First-principles data

compound, space group, case, functional, result
CsCl-type MgRh, Pm-3m, -, r²SCAN, Mg RMS displacement per axis at 298 K 0.084 Å; Rh RMS displacement per axis at 298 K 0.081 Å
trigonal GdLuO3, "P-3m1, trigonal", "superlattice, 2/2 stacking", GGA-PBEsol, directionally averaged hole effective mass (harmonic mean) 0.962 m0; highest spin moment of any atom 6.773 Bohr magnetons
monoclinic PuRb2Se4Tl, "P2/m, monoclinic", -, r2SCAN+rVV10, cell volume per atom 31.3 A^3/atom
rhombohedral CuGaO6Si2, "R3, rhombohedral", +1% (0001) biaxial strain, SevenNet-l3i5 (machine-learned potential), E(ε) − E(0) 2.622 meV atom⁻¹; average in-plane stress (σxx + σyy)/2 (tensile > 0) 4.603 GPa